DFT (PBE) gives wurtzite CdS a unit cell volume (4 atoms) of 104.1 Å³.
MACE-MPA-0 (machine-learned potential) predicts that Sc8SnSiGe2S4 in C2/m, #12 has a unit cell volume (32 atoms) of 628.6 Å³.
DFT (r2SCAN) gives Li4MgGa in P6/mmm, #191 a volume of the conventional unit cell (6 atoms) of 103.0 Å³ and a volume per atom of 17.16 Å³.
hybrid DFT (HSE06) predicts that Co4Al3Ni3 in P3m1 has a unit-cell volume (Z = 1) of 125.5 Å³.
DFT (r2SCAN) predicts that ScHfCoAs2 in R3m has a volume of the unit cell (hexagonal axes, Z = 3) of 271.5 Å³.
DFT (r2SCAN) gives V3Cr2OsSi2 in Pmm2, #25 a conventional cell volume (Z = 1) of 99.76 Å³.
SevenNet-0 (machine-learned potential) predicts that Ga5Al2As4Sb3 in R3m, #160 has a volume of the unit cell (hexagonal axes) of 1104 Å³ and a number of formula units Z of 3.
HSE06+D3 predicts that TlTeSe2 in P-1, #2 has a unit cell volume of 227.2 Å³, a number of formula units Z of 2 and a volume per atom of 28.40 Å³.
DFT (r2SCAN) gives Au2CuIn2Sn in R3m, #160 a conventional cell volume (hexagonal axes) of 394.8 Å³, a number of formula units Z of 3 and a volume per atom of 21.93 Å³.
PET-MAD-S 1.6 (machine-learned potential) predicts that RbCs2As in Fm-3m has a unit cell volume of 665.9 Å³, a number of formula units Z of 4 and a volume per atom of 41.62 Å³.
DFT (r2SCAN) predicts that Ti4Mn4AlH2 in Cmcm has a unit cell volume (44 atoms) of 553.5 Å³.
DFT (r2SCAN) predicts that NiVO4 in P2/c, #13 has a conventional cell volume (12 atoms) of 111.0 Å³ and a volume per atom of 9.254 Å³.
DFT (r2SCAN) predicts that Ga4AlSb5 in Imm2, #44 has a unit cell volume (20 atoms) of 579.4 Å³ and a volume per atom of 28.97 Å³.
hybrid DFT (HSE06) gives Pr7MoNi8Bi8 in F-43m, #216 a unit cell volume (96 atoms) of 2268 Å³.
MACE-MPA-0 (machine-learned potential) predicts that Hg3ZnTe4 in Pmm2, #25 has a unit-cell volume (8 atoms) of 280.9 Å³.
hybrid DFT (HSE06) predicts that KMo6O12 in I4/m, #87 has a volume of the unit cell of 899.8 Å³ and a number of formula units Z of 4.
hybrid DFT (HSE06) gives Cu3GaIr4Os2Ta2S16 in I-42m a unit cell volume (112 atoms) of 1959 Å³.
PET-MAD-S 1.6 (machine-learned potential) gives Y2PdAl6 in P-3m1, #164 a cell volume V (Z = 1) of 169.8 Å³.
DFT (r2SCAN) predicts that Bi6ZrO12 in R-3, #148 has a conventional cell volume (hexagonal axes, Z = 3) of 872.1 Å³.
DFT (r2SCAN) predicts that Os2MnAl in Fm-3m has a volume of the unit cell of 212.0 Å³ and a number of atoms in the cell of 16.
HSE03 gives NaICl2 in R-3m, #166 a cell volume (hexagonal axes, 12 atoms) of 383.6 Å³.
PET-OMAD-S (machine-learned potential) predicts that GeSi3O8 in C2, #5 has a cell volume V of 352.6 Å³ and a number of formula units Z of 2.
DFT (r2SCAN) gives Ir28Zn28B in C2/m a unit cell volume (Z = 2) of 1577 Å³ and a volume per atom of 13.83 Å³.
DFT-LDA gives BeCaO2 in I-42d, #122 a unit-cell volume of 155.9 Å³, a number of atoms in the cell of 16 and a volume per atom of 9.743 Å³.
DFT (PBE) gives InGa2AlO6 in R3, #146 a cell volume (hexagonal axes) of 312.1 Å³ and a number of formula units Z of 3.
r²SCAN+U gives Ba3Mo2O9 in R-3c, #167 a unit cell volume (hexagonal axes, 84 atoms) of 1240 Å³.
r²SCAN+U predicts that Ba4Sn3MoO12 in I4/mmm, #139 has a unit cell volume of 560.8 Å³ and a number of formula units Z of 2.
DFT (r2SCAN) predicts that NaEuZn3O5 in R3m, #160 has a unit cell volume (hexagonal axes) of 386.4 Å³ and a number of formula units Z of 3.
r²SCAN+U gives K2NaUBr8 in P2/m, #10 a volume of the conventional unit cell of 475.3 Å³ and a number of atoms in the cell of 12.
MACE-MPA-0 (machine-learned potential) predicts that high-temperature BaGeO3 has a volume of the unit cell of 355.8 Å³ and a number of formula units Z of 4.
DFT (PBE) gives RbSrLaTeO6 in F-43m, #216 a unit cell volume of 641.1 Å³ and a number of formula units Z of 4.
DFT (r2SCAN) predicts that InGa3AsBiSb2 in Fmm2 has a conventional cell volume of 1889 Å³ and a number of atoms in the cell of 64.